| Formula | Symmetry | System | Functional | Work function [eV] |
|---|---|---|---|---|
| (1 0 0) tetragonal CaAu5Zn surface | I-4m2 | 2 Au termination above CaAuZn | DFT (r2SCAN) | 4.6 |
| (1 0 0) orthorhombic LiEuSb surface | Pnma | half a layer of Eu termination above Li | r²SCAN+rVV10 | 2.5 |
| (0 1 0) orthorhombic Ta5B6 surface | Cmmm | B termination above Ta, Ta, B and B | DFT (r2SCAN) | 4.9 |
| V2Mn5Co2Al3 | Immm | (010) surface | DFT (r2SCAN) | 4.7 |